Simulation summary

compound & functional & remark & zero-frequency dielectric constant \\
\hline
glassy Si$_{21}$Ca$_{9.7}$La$_{8.4}$Al$_{2.9}$O$_{36.5}$N$_{21.5}$ & r²SCAN & a learned potential made the glass & 12.482 \\
amorphous Hf55Al23Zr22 oxynitride with 10% N & r²SCAN & a learned potential made the glass & 18.519 \\
glassy Al$_{18.6}$Si$_{18.6}$O$_{57.7}$N$_{5}$ & r²SCAN & a learned potential made the glass & 6.056 \\
glassy Si$_{33.5}$Zr$_{2.1}$O$_{50.2}$N$_{14.1}$ & r²SCAN & a learned potential made the glass & 5.110 \\
amorphous In92W8 oxide & r²SCAN & a learned potential made the glass & 17.949 \\
glassy germanium-arsenic-selenium (28 at.% Ge, 29 at.% As and 43 at.% Se) & r²SCAN & a learned potential made the glass & 12.846 \\
amorphous Si65Al22Y13 oxynitride with 48% N & r²SCAN & a learned potential made the glass & 8.749 \\
amorphous Si18Se82 & r²SCAN & a learned potential made the glass & 6.913 \\
glassy Si$_{27}$Al$_{12.1}$O$_{38.4}$N$_{22.5}$ & r²SCAN & a learned potential made the glass & 6.957 \\
glassy Al-Si-Y-O (cation ratio Al:Si:Y = 74:18:8) & r²SCAN & a learned potential made the glass & 8.443 \\
amorphous Zr41Si26Al23Hf10 oxide & r²SCAN & a learned potential made the glass & 13.148 \\
glassy ITZO (Zn:In:Sn = 65:25:10) & r²SCAN & a learned potential made the glass & 14.335 \\